First-principles data

Calculations on a (310)-oriented surface of SrSn3Se4 in Pm-3m, no. 221 with r2SCAN+rVV10 yield a surface energy of 0.41 J/m². With r²SCAN, we obtain for a (001)-oriented surface of KAlSb4 in Pnma, no. 62 (remark: may be polar) a surface energy of 0.46 J/m². Calculations on the (101) surface of CsAsTe in I-4 with r2SCAN+rVV10 yield a surface energy of 0.16 J/m². Calculations on a (110)-oriented surface of Sc3Se4 in Pm-3m, no. 221 with r2SCAN+rVV10 yield a surface energy of 0.75 J/m². With Stillinger-Weber (force field), we obtain for a (100)-oriented surface of ordered Cd0.2Hg0.6Zn0.2Te in Imm2, no. 44 (9.1 Å film) a surface energy of 0.50 J/m². With r²SCAN, we obtain for a (021)-oriented surface of ScPtZn2 in Pmmn, no. 59 (PtZn-terminated, with ScZn beneath) a surface energy of 1.30 J/m². Calculations on a (110)-oriented surface of ordered Cd0.375Zn0.625Br2 in C2, no. 5 with r²SCAN (remark: may be polar) yield a surface energy of 0.26 J/m². Calculations on a (010)-oriented surface of SrGa2O4 in P2_1/c, no. 14 with r²SCAN yield a surface energy of 1.24 J/m². With r2SCAN+U, we obtain for a (01-12)-oriented surface of Ba3NiTa2O9 in P-3m1, no. 164 (terminated by half a plane of O, with Ba beneath) a surface energy of 1.04 J/m². With CHGNet 0.3.0 (machine-learned potential), we obtain for a (010)-oriented surface of BaCoO3 in Cmcm, no. 63 (9.6 Å film) a surface energy of 0.42 J/m². With TM, we obtain for the (10-10) surface of KRhTe2 in P-3m1 (10.6 Å film) (remark: doubtful: it includes the strain energy of another functional's geometry) a surface energy of 0.54 J/m². With r²SCAN, we obtain for a (110)-oriented surface of SnO(SO4) in C2/c, no. 15 a surface energy of 0.45 J/m². With SevenNet-l3i5 (machine-learned potential), we obtain for a (100)-oriented surface of CsCu5Se3 in Pmma, no. 51 (5.0 Å film) a surface energy of 0.27 J/m². With r²SCAN, we obtain for a (111)-oriented surface of GaGeSi3As in P2_12_12_1, no. 19 (remark: may be polar) a surface energy of 1.13 J/m². With r2SCAN+rVV10, we obtain for a (100)-oriented surface of KNbO3 in Amm2, no. 38 a surface energy of 1.12 J/m². With r2SCAN+rVV10, we obtain for a (001)-oriented surface of Ge34Sb5 in P-1, no. 2 a surface energy of 0.52 J/m². Calculations on the (001) surface of K4P2S6·4H2O in P21/c (ending in O (out of SO) over S (out of SO) and 2 H) with r²SCAN yield a surface energy of 0.27 J/m². Calculations on a (111)-oriented surface of antifluorite Mg2Ge (14.7 Å film) with WC (remark: doubtful: it includes the strain energy of another functional's geometry) yield a surface energy of 0.65 J/m². Calculations on a (211)-oriented surface of TaBO4 in I4_1/a, no. 88 with r²SCAN yield a surface energy of 0.72 J/m². Calculations on a (100)-oriented surface of Co2Sn13 in P-1, no. 2 (no spin) with r²SCAN yield a surface energy of 0.48 J/m². Calculations on a (11-20)-oriented surface of Li3CuCl4 in R3m, no. 160 (7.6 Å film) with HSE yield a surface energy of 0.18 J/m². With r²SCAN, we obtain for a (01-14)-oriented surface of ZrSnSe4 in P-3m1, no. 164 a surface energy of 0.31 J/m². With r2SCAN+rVV10, we obtain for a (-112)-oriented surface of ordered AuI1.5Cl0.5 in P-1, no. 2 a surface energy of 0.23 J/m². With r²SCAN, we obtain for a (210)-oriented surface of LaY5Cu4 in P4/m, no. 83 a surface energy of 1.11 J/m².